First-principles data

formula; symmetry; functional; result
WMo; No. 8; r2SCAN; "unscreened plasma frequency 7.45 eV; vF,rms 8.52 ×10⁵ m/s; product of resistivity and mean free path 8.00 ×10⁻¹⁶ Ω m²; ħω_p,min 7.32 eV; maximum plasma energy ħω_p 7.58 eV; ρλ product along the best axis 7.54 ×10⁻¹⁶ Ω m²"
Ag₃GeO₄; No. 218; r2SCAN; "unscreened plasma frequency 0.97 eV; vF,rms 1.28 ×10⁵ m/s; product of resistivity and mean free path 76.0 ×10⁻¹⁶ Ω m²; spin polarization of the current -95 %"
Zr₆PtIn₂; No. 189; r2SCAN; "unscreened plasma frequency 2.24 eV; vF,rms 2.21 ×10⁵ m/s; product of resistivity and mean free path 24.0 ×10⁻¹⁶ Ω m²; ħω_p,min 1.68 eV; maximum plasma energy ħω_p 3.07 eV; ρλ product along the best axis 14.9 ×10⁻¹⁶ Ω m²"
La₆FeAu₂; No. 14; r2SCAN; "unscreened plasma frequency 1.76 eV; vF,rms 1.92 ×10⁵ m/s; product of resistivity and mean free path 33.1 ×10⁻¹⁶ Ω m²; ħω_p,min 1.71 eV; maximum plasma energy ħω_p 1.79 eV; ρλ product along the best axis 31.5 ×10⁻¹⁶ Ω m²"
La₂Pd₃PtGa₂; No. 156; r2SCAN; "unscreened plasma frequency 4.57 eV; vF,rms 5.90 ×10⁵ m/s; product of resistivity and mean free path 15.0 ×10⁻¹⁶ Ω m²; ħω_p,min 3.15 eV; maximum plasma energy ħω_p 5.13 eV; ρλ product along the best axis 12.5 ×10⁻¹⁶ Ω m²"
Sr5Pa3O12; P-62m; r2SCAN; "unscreened plasma frequency 0.58 eV; vF,rms 0.79 ×10⁵ m/s; product of resistivity and mean free path 118 ×10⁻¹⁶ Ω m²; ħω_p,min 0.10 eV; maximum plasma energy ħω_p 1.00 eV; ρλ product along the best axis 40.4 ×10⁻¹⁶ Ω m²"
bcc Ra; -; r2SCAN; "unscreened plasma frequency 2.83 eV; vF,rms 4.76 ×10⁵ m/s; product of resistivity and mean free path 30.1 ×10⁻¹⁶ Ω m²"
La₂Ru₂Ga₂B; No. 12; r2SCAN; "unscreened plasma frequency 2.95 eV; vF,rms 3.21 ×10⁵ m/s; product of resistivity and mean free path 19.2 ×10⁻¹⁶ Ω m²; ħω_p,min 2.37 eV; maximum plasma energy ħω_p 3.69 eV; ρλ product along the best axis 13.5 ×10⁻¹⁶ Ω m²"
Mg3PtIn; C2/m; r2SCAN; "unscreened plasma frequency 4.88 eV; vF,rms 8.85 ×10⁵ m/s; product of resistivity and mean free path 19.2 ×10⁻¹⁶ Ω m²; ħω_p,min 4.13 eV; maximum plasma energy ħω_p 5.30 eV; ρλ product along the best axis 15.4 ×10⁻¹⁶ Ω m²"
BaMgGa₂Al₂; No. 164; r2SCAN; "unscreened plasma frequency 5.39 eV; vF,rms 7.26 ×10⁵ m/s; product of resistivity and mean free path 13.4 ×10⁻¹⁶ Ω m²; ħω_p,min 3.33 eV; maximum plasma energy ħω_p 6.17 eV; ρλ product along the best axis 10.8 ×10⁻¹⁶ Ω m²"
MnPdIrO₆; No. 163; r2SCAN+U; "unscreened plasma frequency 0.88 eV; vF,rms 1.60 ×10⁵ m/s; product of resistivity and mean free path 117 ×10⁻¹⁶ Ω m²; ħω_p,min 0.64 eV; maximum plasma energy ħω_p 0.99 eV; ρλ product along the best axis 102 ×10⁻¹⁶ Ω m²"
NbMoSi; No. 62; r2SCAN; "unscreened plasma frequency 3.80 eV; vF,rms 3.52 ×10⁵ m/s; product of resistivity and mean free path 13.0 ×10⁻¹⁶ Ω m²; ħω_p,min 3.27 eV; maximum plasma energy ħω_p 4.48 eV; ρλ product along the best axis 9.60 ×10⁻¹⁶ Ω m²"
Y₂Rh₅InGa₂; No. 127; r2SCAN; "unscreened plasma frequency 3.63 eV; vF,rms 4.27 ×10⁵ m/s; product of resistivity and mean free path 17.9 ×10⁻¹⁶ Ω m²; ħω_p,min 2.58 eV; maximum plasma energy ħω_p 5.13 eV; ρλ product along the best axis 9.98 ×10⁻¹⁶ Ω m²"
Hf3Ti; P63/mmc; r2SCAN; "unscreened plasma frequency 3.74 eV; vF,rms 4.04 ×10⁵ m/s; product of resistivity and mean free path 14.7 ×10⁻¹⁶ Ω m²; ħω_p,min 3.68 eV; maximum plasma energy ħω_p 3.78 eV; ρλ product along the best axis 13.8 ×10⁻¹⁶ Ω m²"
ScNi8In3; P3m1; r2SCAN; "unscreened plasma frequency 3.13 eV; vF,rms 2.55 ×10⁵ m/s; product of resistivity and mean free path 14.6 ×10⁻¹⁶ Ω m²; ħω_p,min 2.87 eV; maximum plasma energy ħω_p 3.59 eV; ρλ product along the best axis 12.0 ×10⁻¹⁶ Ω m²"
HfTiZnIn; No. 99; r2SCAN; "unscreened plasma frequency 3.77 eV; vF,rms 4.51 ×10⁵ m/s; product of resistivity and mean free path 16.8 ×10⁻¹⁶ Ω m²; ħω_p,min 2.64 eV; maximum plasma energy ħω_p 4.23 eV; ρλ product along the best axis 13.8 ×10⁻¹⁶ Ω m²"
Ca2PtIn; P4/mmm; r2SCAN; "unscreened plasma frequency 5.79 eV; vF,rms 8.30 ×10⁵ m/s; product of resistivity and mean free path 12.7 ×10⁻¹⁶ Ω m²; ħω_p,min 5.62 eV; maximum plasma energy ħω_p 6.12 eV; ρλ product along the best axis 10.3 ×10⁻¹⁶ Ω m²"
Rh2PtZn; Cm; r2SCAN; "unscreened plasma frequency 5.21 eV; vF,rms 4.24 ×10⁵ m/s; product of resistivity and mean free path 8.73 ×10⁻¹⁶ Ω m²; ħω_p,min 3.53 eV; maximum plasma energy ħω_p 6.48 eV; ρλ product along the best axis 5.73 ×10⁻¹⁶ Ω m²"
Mo9Ni7P6; P-1; r2SCAN; "unscreened plasma frequency 1.87 eV; vF,rms 1.61 ×10⁵ m/s; product of resistivity and mean free path 24.6 ×10⁻¹⁶ Ω m²; ħω_p,min 1.70 eV; maximum plasma energy ħω_p 2.10 eV; ρλ product along the best axis 20.4 ×10⁻¹⁶ Ω m²"
Mg₄IrIn₃; No. 123; r2SCAN; "unscreened plasma frequency 7.06 eV; vF,rms 10.6 ×10⁵ m/s; product of resistivity and mean free path 11.3 ×10⁻¹⁶ Ω m²; ħω_p,min 6.61 eV; maximum plasma energy ħω_p 7.27 eV; ρλ product along the best axis 10.8 ×10⁻¹⁶ Ω m²"
Pd2PtAu8; C2/m; r2SCAN; "unscreened plasma frequency 5.86 eV; vF,rms 9.05 ×10⁵ m/s; product of resistivity and mean free path 13.8 ×10⁻¹⁶ Ω m²; ħω_p,min 5.44 eV; maximum plasma energy ħω_p 6.51 eV; ρλ product along the best axis 11.7 ×10⁻¹⁶ Ω m²"
La₂NiSi; No. 160; r2SCAN; "unscreened plasma frequency 0.59 eV; vF,rms 1.29 ×10⁵ m/s; product of resistivity and mean free path 199 ×10⁻¹⁶ Ω m²; ħω_p,min 0.51 eV; maximum plasma energy ħω_p 0.63 eV; ρλ product along the best axis 180 ×10⁻¹⁶ Ω m²"
DyRuB₂; No. 62; r2SCAN; "unscreened plasma frequency 2.24 eV; vF,rms 1.91 ×10⁵ m/s; product of resistivity and mean free path 20.7 ×10⁻¹⁶ Ω m²; ħω_p,min 2.16 eV; maximum plasma energy ħω_p 2.34 eV; ρλ product along the best axis 19.7 ×10⁻¹⁶ Ω m²"
CaGaAl2; Pnma; r2SCAN; "unscreened plasma frequency 3.19 eV; vF,rms 5.37 ×10⁵ m/s; product of resistivity and mean free path 28.3 ×10⁻¹⁶ Ω m²; ħω_p,min 1.79 eV; maximum plasma energy ħω_p 4.73 eV; ρλ product along the best axis 14.0 ×10⁻¹⁶ Ω m²"